Simulation summary

La₂Co₂Si (lanthanum cobalt silicide) in C2/c by DFT-r2SCAN => unscreened plasma energy of free electrons 1.51 eV, least unscreened plasma energy over polarisations 1.26 eV, lowest plasmon 13.28 eV, sunlight absorbed by an opaque piece 41 %, daylight through a 10 nm film 16 %, width of hyperbolic range 0.00 eV
LaMg₂GaN (lanthanum magnesium gallium nitride) in Cmcm by DFT-r2SCAN => unscreened plasma energy of free electrons 3.93 eV, least unscreened plasma energy over polarisations 0.90 eV, lowest plasmon 13.03 eV, sunlight absorbed by an opaque piece 48 %, daylight through a 10 nm film 34 %, width of hyperbolic range 0.58 eV